B2 nickel monoaluminide / r2SCAN meta-GGA / density of states at the Fermi level: 0.39 per eV per atom
cobalt sulfarsenide (CoAsS) [No. 31], for T = 600 K / r2SCAN meta-GGA / κL along a in a single 100 nm grain: 13 W/m-K / intragrain lattice thermal conductivity along b for a grain size of 100 nm: 9.7 W/m-K / κL along c in a single 100 nm grain: 12 W/m-K
Ti3Nb3Sn2 [R32] / r2SCAN meta-GGA / site-resolved magnetic moment (Ti): 0.34 μ_B / site-resolved magnetic moment (Nb): 0.04 μ_B
C₁₈H₃₂MnN₂O₈P₂ [No. 2] / r²SCAN+rVV10 / elastic stiffness constant C11: 27.4 GPa / elastic stiffness constant C12: 13.5 GPa / elastic stiffness constant C13: 21.2 GPa / elastic stiffness constant C22: 30.8 GPa / elastic stiffness constant C23: 9.7 GPa / elastic stiffness constant C33: 48.8 GPa
calcium metavanadate (CaV₂O₆) [No. 12], point defect Cl_O, 4i, frac. coords. 0.09 0 0.73, growth conditions minimizing the defect's E_form / r²SCAN with HSE06 band edges / formation energy (charge +1, Fermi level at VBM): -1.73 eV / formation energy (charge 0, Fermi level at VBM): 0.86 eV
ZrNiC [P-62m] / r2SCAN meta-GGA / Re(ε) at 633 nm: 12 / ε″(633 nm): 17
CoZnRbCs₅O₅ [No. 8] / HSE06 hybrid DFT / maximum absolute local magnetic moment on Co (atomic-sphere integration): 2.40 μ_B / maximum absolute local magnetic moment on O (atomic-sphere integration): 0.16 μ_B
ZnNa₂Ge [No. 63], p-type transport / r²SCAN + spin-orbit coupling (remark: The undoped crystal's own electrons and holes change the coefficient by 10 μV/K or more up to 10²⁰ per cm³ at 300 K, up to 10²⁰ at 600 K and up to 10²⁰ at 900 K, and the second set's often at heavier doping and lower temperature too. Those values, of which some even have their sign reversed, hang on the overlap, and on giving electrons and holes the same relaxation time. r2SCAN can close a real gap. HSE06 gives these bands no gap) / thermopower at 600 K for a doping level of 1e+18 cm⁻³: -48 μV/K / thermopower at 600 K for a doping level of 1e+19 cm⁻³: -45 μV/K / thermopower at 600 K for a doping level of 1e+20 cm⁻³: -11 μV/K / thermopower at 600 K for a doping level of 1e+21 cm⁻³: 56 μV/K
Ba₂H₃Br [No. 164], for T = 300 K / r2SCAN meta-GGA / median free path of the heat carriers: 12 nm / median vg of heat-carrying phonons: 1.6 km s⁻¹ / median lifetime of heat-carrying phonons: 7.4 ps
TiMn₂Si [No. 123] / r2SCAN meta-GGA / net magnetization: 0.79 μ_B/atom
MnScSi₂ [No. 55] / r2SCAN meta-GGA / elastic stiffness constant C11: 204 GPa / elastic stiffness constant C12: 16.9 GPa / elastic stiffness constant C13: 57.9 GPa / elastic stiffness constant C22: 219 GPa / elastic stiffness constant C23: 57.6 GPa / elastic stiffness constant C33: 291 GPa
Mg3ZnO4 [P-43m] / r2SCAN meta-GGA (remark: signs depend on the cell's orientation) / ionic Pockels coefficient r41: 1.02 pm/V